## Al4Ga3P6Sb (R3m)
PET-MAD-S 1.6 (machine-learned potential) results
bulk modulus: 75 GPa

## L11 CuNi
PBEsol results
bulk modulus: 203 GPa

## Zn2Y2Ca (Cmcm)
r²SCAN results
bulk modulus: 47 GPa

## YCa2O3 (P-3m1)
r²SCAN results
bulk modulus: 131 GPa

## Sn2V6O (P-3m1)
PBEsol results
bulk modulus: 173 GPa

## Sc2MnFeGe2 (Ibam)
r²SCAN results
bulk modulus: 96 GPa

## antiperovskite Ca3PbO (Pm-3m)
r²SCAN results
bulk modulus: 58 GPa

## ZrPt3Si2 (P6/mmm)
PBEsol results
bulk modulus: 211 GPa